DFT results

r2SCAN with HSE06 band edges run on Hf3O3N2 (space group Cmcm, #63), O vacancy, Wyckoff position 8f (0, 0.04, 0.12) (remark: further charges may be stable) finished: ZPL (e⁻ capture at q = +2) = 2.42 eV, relaxation energy E_rel (electron capture, initial charge +2) = 0.96 eV, ⟨ħω⟩ (e⁻ capture, initial q = +2) = 48 meV, lower bound on the HR factor for electron capture at charge +2 = 20.1, classical barrier for nonradiative electron capture in the +2 charge state = 0.55 eV, free-to-bound emission peak (radiative electron capture, initial q = +2) = 1.46 eV
r2SCAN+rVV10 run on GeAsS (space group Pnna), at 300 K finished: κ_lat = 5.5 W/mK, isotopically pure lattice thermal conductivity = 5.6 W/mK, polycrystalline lattice thermal conductivity (100 nm grain size) = 2.9 W/mK, lattice contribution to the thermal diffusivity = 3.5 mm²/s, isochoric volumetric heat capacity = 1.56 MJ/(m³ K), anharmonic phonon line width in % of frequency (heat-capacity-weighted average) = 0.78
r2SCAN+rVV10 run on TiVO4(NO3) (space group P63mc) finished: magnetic moment = 0.00 μ_B/atom
r2SCAN+rVV10 run on C12H16N4NiO4S (space group C2/c, #15) finished: elastic constant C44 = 8.9 GPa, elastic constant C55 = 9.8 GPa, elastic constant C66 = 2.3 GPa, elastic constant C15 = -3.4 GPa, elastic constant C25 = -8.7 GPa, elastic constant C35 = -4.8 GPa
r2SCAN run on MoPdPt (space group Pmmm, #47) finished: optical dielectric constant (real part, 633 nm) = 7.1, ε″(633 nm) = 34
r2SCAN+U run on La4MnSi3O13 (space group P63, #173) finished: electron mass m* in the basal (ab) plane = 0.80 m_0, conduction-band effective mass along c = 0.74 m_0
r2SCAN+D3(BJ) run on SrAlGaB2O7 (space group R3, #146), +1.5% (0001) biaxial strain finished: calculated direct band gap = 4.921 eV
r2SCAN+rVV10 run on TlCl (space group Cmcm) finished: maximum phonon frequency = 179 1/cm, highest longitudinal-optic mode frequency at the Brillouin zone centre = 179 1/cm, average phonon frequency ⟨ω⟩ = 79 1/cm, Debye temperature from the mean phonon frequency = 151 K, largest phonon band gap = 0 1/cm, zero-point energy = 14.6 meV/atom [experiment: TlCl (Pm-3m): zone-centre LO phonon = 158 cm⁻¹ (infrared reflectivity oscillator fit); TlCl (cubic, Pm-3m): Debye temperature = 126 K (single crystal)]
r2SCAN run on Eu5Ru2O12 (space group C2/m, #12), 600 K finished: κ_lat = 4.2 W/mK, isotopically pure lattice thermal conductivity = 4.2 W/mK, polycrystalline lattice thermal conductivity (100 nm grain size) = 3.1 W/mK, lattice contribution to the thermal diffusivity = 1.5 mm²/s, isochoric volumetric heat capacity = 2.83 MJ/(m³ K), anharmonic phonon line width in % of frequency (heat-capacity-weighted average) = 2.9
r2SCAN run on Hf4Fe3Zn (space group P4/mmm, #123) finished: E_form = -0.16 eV atom⁻¹
r2SCAN run on ZnAlCr4S8 (space group F-43m, #216) finished: free-carrier plasma frequency = 2.30 eV, root-mean-square Fermi velocity = 3.43 ×10⁵ m/s, resistivity–mean free path product (ρλ) = 32.6 ×10⁻¹⁶ Ω m², charge-current spin polarization Pj = 57 %
PET-OMat-S (machine-learned potential) run on TiVInC (space group P63mc, #186) finished: frequency of the lowest Γ-point optical mode (negative values denote imaginary frequencies) = 64.79 1/cm
r2SCAN run on CuHf4N3 (space group R-3m) finished: reflectance dip wavelength = 520 nm, dip reflectivity R_dip = 55 %
r2SCAN run on Ti6RhTe2 (space group P-62m, #189) finished: E_form = -0.54 eV atom⁻¹
r2SCAN run on Cu4MnSe4 (space group I-42m, #121) finished: shear modulus μ = 25.8 GPa, Young modulus = 68.8 GPa, Poisson's coefficient ν = 0.33, ρ = 5.95 g/cm³, inverse volume compressibility = 67.7 GPa, elastic anisotropy index Aᵁ = 0.26
r2SCAN+rVV10 run on Y4Sb2AsSe (space group P2/m) finished: mean Bader effective charge QB of Y = 1.75 e, mean Bader effective charge QB of Sb = -1.78 e, mean Bader effective charge QB of As = -1.92 e, mean Bader effective charge QB of Se = -1.54 e
r2SCAN run on W3MnIr4 (space group I4/mmm, #139) finished: W 5d contribution to N(EF) in states per eV per W atom = 0.60, Mn 3d contribution to N(EF) in states per eV per Mn atom = 0.49, Ir 5d contribution to N(EF) in states per eV per Ir atom = 0.32
r2SCAN run on BaSrMgTeO6 (space group F-43m, #216) finished: Pugh ratio (K/G) = 1.52, longitudinal wave speed cL = 6.37 km s⁻¹, speed of sound (transverse waves) = 3.77 km s⁻¹, Debye velocity = 4.18 km s⁻¹, Debye temperature (ΘD) = 529 K, minimal lattice thermal conductivity (k_min) = 1.4 W/mK
PBEsol run on Ga7PAs5Sb (space group R3m, #160) finished: frequency of the lowest Γ-point optical mode (negative values denote imaginary frequencies) = 31.62 1/cm, mean κ_lat (T = 300 K) = 19.61 W/mK, κL perpendicular to c at 300 K = 22.14 W/mK, phonon thermal conductivity along the c-axis at 300 K = 14.55 W/mK, lattice thermal conductivity (κxx + κyy + κzz)/3 at 300 K with one isotope per element = 19.96 W/mK
r2SCAN run on Ca3Zn8 (space group Immm, #71) finished: zinc 3d occupation number per atom = 10, band center ε_3d − EF of occupied Zn states = -7.43 eV
r2SCAN run on TiFe5 (space group Cmmm, #65) finished: ħω_p (intraband, unscreened) = 4.64 eV, lowest of the three principal unscreened plasma energies = 4.09 eV, energy of the lowest-lying plasmon = 9.33 eV, solar absorptance αs (opaque) = 41 %, luminous transmittance of a 10 nm thick film = 19 %, width of the energy range where the principal components of Re ε differ in sign = 0.00 eV
r2SCAN run on hexagonal perovskite Ba5Ta4O15, 600 K finished: 100 × F_cubic/F_harmonic at classical thermal displacements = 21, percent of heat-carrying phonon scattering due to four-phonon processes = 14, Wigner coherence term as a percentage of total κL = 32
r2SCAN run on Ca3Ni4In4 (space group I-43m, #217), (100) face, outermost layer 2 In, subsurface 2 Ni finished: In surface-atom displacement along the outward normal, referenced to the slab center = 0.09 angstrom
HSE06 + spin-orbit coupling run on Rb4Mg3H10 (space group Cmce, #64), p-type transport finished: (PF/τ)_max (600 K) = 16 ×10¹⁰ W/(m K² s), (PF/τ)_max (900 K) = 18 ×10¹⁰ W/(m K² s)